Compound & Symmetry & Functional & Result \\
\hline
TaSn & P-3m1 & PBE & unit cell volume (4 atoms) 99.13 Å³ \\
Rb$_{3}$TaPo$_{2}$S$_{2}$ & Fmm2 & r2SCAN+rVV10 & unit cell volume 1249 Å³; number of atoms in the cell 32; volume per atom 39.04 Å³ \\